Calculated properties

[r2SCAN+U] spodiosite-type Ca₂CrO₄Cl, temperature: 600 K: isochoric heat capacity = 2.54 MJ/(m³ K)
[r²SCAN] SrMg₂(PO₄)₂ [P3̄], temperature: 300 K: isochoric heat capacity = 1.93 MJ/(m³ K)